famatinite Cu3SbS4 (I-42m), 121Sb Mössbauer spectrum by r2SCAN -> Sb isomer shift δ (vs. InSb) -1.21 mm/s, electric quadrupole interaction parameter eQV_zz for antimony -0.23 mm/s, main component V_zz of the EFG tensor at Sb 0.52 ×10²¹ V/m², Sb quadrupolar asymmetry parameter η_Q 0.00
In3SbSe2 (I4/mmm), 121Sb Mössbauer spectrum by r²SCAN+rVV10 -> Sb isomer shift δ (vs. InSb) -0.58 mm/s, electric quadrupole interaction parameter eQV_zz for antimony -4.89 mm/s, main component V_zz of the EFG tensor at Sb 11.1 ×10²¹ V/m², Sb quadrupolar asymmetry parameter η_Q 0.00
InSb(P2O7)2 (Pna21), 121Sb Mössbauer spectrum by r2SCAN -> Sb isomer shift δ (vs. InSb) 9.71 mm/s, electric quadrupole interaction parameter eQV_zz for antimony -1.52 mm/s, main component V_zz of the EFG tensor at Sb 3.47 ×10²¹ V/m², Sb quadrupolar asymmetry parameter η_Q 0.29
La6SbAs2S3 (C2/m), 121Sb Mössbauer spectrum by r²SCAN+rVV10 -> Sb isomer shift δ (vs. InSb) 1.11 mm/s, electric quadrupole interaction parameter eQV_zz for antimony -0.64 mm/s, main component V_zz of the EFG tensor at Sb 1.47 ×10²¹ V/m², Sb quadrupolar asymmetry parameter η_Q 0.70
Zn3InSb3 (R-3), 121Sb Mössbauer spectrum by r²SCAN+rVV10 -> Sb isomer shift δ (vs. InSb) -0.40 mm/s, electric quadrupole interaction parameter eQV_zz for antimony 1.16 mm/s, main component V_zz of the EFG tensor at Sb -2.65 ×10²¹ V/m², Sb quadrupolar asymmetry parameter η_Q 0.81
Nb12Al3Sb (Pmmm), 121Sb Mössbauer spectrum by r2SCAN -> Sb isomer shift δ (vs. InSb) 3.10 mm/s, electric quadrupole interaction parameter eQV_zz for antimony -0.96 mm/s, main component V_zz of the EFG tensor at Sb 2.19 ×10²¹ V/m², Sb quadrupolar asymmetry parameter η_Q 0.07
Sn2SbSe (P4/mmm), 121Sb Mössbauer spectrum by r²SCAN+rVV10 -> Sb isomer shift δ (vs. InSb) -1.02 mm/s, electric quadrupole interaction parameter eQV_zz for antimony 0.69 mm/s
CsInSb (C2/m), 121Sb Mössbauer spectrum by r²SCAN+rVV10 -> Sb isomer shift δ (vs. InSb) 0.04 mm/s, electric quadrupole interaction parameter eQV_zz for antimony 5.63 mm/s, main component V_zz of the EFG tensor at Sb -12.8 ×10²¹ V/m², Sb quadrupolar asymmetry parameter η_Q 0.02
CePdSb (P63/mmc), 121Sb Mössbauer spectrum by r2SCAN -> Sb isomer shift δ (vs. InSb) 2.00 mm/s, electric quadrupole interaction parameter eQV_zz for antimony 4.28 mm/s, main component V_zz of the EFG tensor at Sb -9.75 ×10²¹ V/m², Sb quadrupolar asymmetry parameter η_Q 0.00